| formula | symmetry | case | theory | remark | result | measured |
|---|---|---|---|---|---|---|
| AgPtBa4 | P4/mmm | - | r²SCAN | - | plasma frequency ωp 2.82 eV; square root of the mean-square Fermi velocity 4.19 ×10⁵ m/s; ρλ 27.6 ×10⁻¹⁶ Ω m²; plasma frequency along the direction where it is lowest 2.74 eV; highest plasma frequency ωp in any direction 2.96 eV; product of bulk resistivity and mean free path (ρ0λ) along the optimal axis 24.3 ×10⁻¹⁶ Ω m² | - |
| β-Al0.5In0.25Ga1.25O3/β-(Al0.125Ga0.875)2O3 heterostructure, coherently strained to (−201)-oriented β-Ga2O3 | - | - | a dielectric-dependent hybrid+SOC | this method failed a lab check: barrier for holes | valence band discontinuity ΔEv (positive if higher in the first layer) 0.160 eV | - |
| RhPtAl | Pnma | - | r²SCAN | - | formation energy per atom -0.84 eV per atom | - |
| clinopyroxene FeNaGe2O6 | - | - | r²SCAN+U | - | minimum germanium–oxygen bond distance d_min 1.73 angstrom; minimum iron–oxygen bond distance d_min 1.94 angstrom; minimum sodium–oxygen bond distance d_min 2.41 angstrom | - |
| scheelite-type VYO4 | - | Ge at the vanadium position, x_Ge = 12.5% | HSE | - | calculated largest gap near EF 3.912 eV; calculated energy gap between occupied and unoccupied states 0.000 eV; total spin moment ms of the cell 1 μB; maximum local spin moment 0.145 μB | undoped VYO4 (I41/amd): band gap 3.7 eV (phosphor host, Eu activated) |
| monoclinic Ni4B3 | - | Al in dilute solid solution | r²SCAN | it replaces Ni | enthalpy of dissolution per solute atom at saturation 0.85 eV; change in volume on solute incorporation 3.1 Å³ per solute atom | - |
| amorphous Sn44In23Zn22Ga11 oxide | - | - | r²SCAN with HSE06's shift | a learned potential made the glass | n(633 nm) 2.075 | - |
| NaAgMnTe3 | P21/m | - | r²SCAN+rVV10 | - | formation energy per atom -0.46 eV per atom | - |
| Li2Ba2CeS5 | C2/m | - | r²SCAN | - | abs(CQ) for Ba 43.3 MHz; highest zero-field quadrupole resonance frequency of the Ba nuclei 22.5 MHz; EFG Vzz (Ce) 10.7 ×10²¹ V/m²; asymmetry parameter of the electric field gradient at Ce 0.92 | - |
| FeAgCa2O3Se | P4/nmm | - | r²SCAN | - | EFG Vzz (Ag) -2.03 ×10²¹ V/m²; asymmetry parameter of the electric field gradient at Ag 0.00; EFG Vzz (Fe) 2.92 ×10²¹ V/m²; asymmetry parameter of the electric field gradient at Fe 0.00; EFG Vzz (Se) 19.1 ×10²¹ V/m²; asymmetry parameter of the electric field gradient at Se 0.00 | - |
| LaWBO6 | P21 | - | r²SCAN | - | largest component of the Pockels tensor 3.83 pm/V; maximum electro-optic figure of merit n³r 28.6 pm/V; maximum electro-optic figure of merit n³r/ε (ε along the field) 1.95 pm/V | - |
| Ag6Pd6Ca | Immm | - | r²SCAN | - | EFG Vzz (Ca) 0.44 ×10²¹ V/m²; asymmetry parameter of the electric field gradient at Ca 0.96; abs(CQ) for Ca 0.437 MHz; highest zero-field quadrupole resonance frequency of the Ca nuclei 0.084 MHz | - |
| ordered Mg0.5Zn0.5S0.5Se0.5 | Cc | - | r²SCAN+D3(BJ)-ATM | doubtful: it includes the strain energy of another functional's geometry | formation energy per atom -1.24 eV per atom | - |
| GaAu2 | P63/mmc | - | AM05 | - | N(E) within ~0.2 eV of EF 0.303 states/eV per atom | - |
| MnKP | P4/nmm | - | r²SCAN+rVV10 and HSE06 | - | static k value 9.4 | - |
| GaZn2Pd4Mg | P4/mmm | - | r²SCAN | - | shear modulus G 44.4 GPa; elastic modulus 121 GPa; Poisson's coefficient ν 0.36; D_calc 9.35 g/cm^3; bulk modulus B 143 GPa; Ranganathan–Ostoja-Starzewski anisotropy index 2.8 | - |
| Sb(0001) on CaMoO4(001) (scheelite structure) | - | - | r²SCAN+rVV10 | - | interlayer distance at the interface 2.80 angstrom | - |
| Ca2BiInO6 | P21/c | - | r²SCAN | - | hole eff. mass (4° from ab-plane normal) 1.9 mₑ; hole mass along the b-axis 4.2 mₑ; mh* (4° from a) 6.7 mₑ | - |
| RuCePO | P4/nmm | - | r²SCAN | - | D_calc 7.37 g/cm^3 | - |
| Nb2O3F3 | R-3m | (10-11) surface, ending in half a plane of OF2 over Nb | r²SCAN | - | surface energy per unit area 1.02 J/m² | - |
| ULi2Rb3Br9 | P-3m1 | - | r²SCAN+U shifted to the HSE06 gap | - | static refractive index n(0) 1.74; ε∞ 3.01; refractive index n (λ = 589 nm) 1.77; Δn(λ → ∞) 0.007; birefringence value (Δn) at λ = 589 nm 0.009; constringence 26 | - |
| (10-11) RuMgLa2O6 surface | R-3 | terminated by Mg over O, from the bulk band edges | HSE | - | E_vac − E_CBM 1.12 eV | - |
| C14 Fe2W | - | - | r²SCAN | - | mean vibrational wavenumber of the W sublattice 117 1/cm; mean vibrational wavenumber of the Fe sublattice 252 1/cm | - |
| (10-11) skutterudite Co2Ge3S3 surface | - | terminated by Ge2S2 over GeS2, from the bulk band edges | HSE | - | E_vac − E_CBM 3.86 eV | - |